Calculated properties

Calculations on CuPdLa2Ge2 [P-6m2, No. 187] with HSE06 yield a cell volume V (6 atoms) of 136.5 Å³.